Within PBEsol, intermetallic NbPt2 (space group I4/mmm, no. 139) is found to have an entropy at 298.15 K of 121.92 J/(mol K).